DFT results

[PBE] LuTiSi in No. 129: unit cell volume = 117.2 Å³, number of formula units Z = 2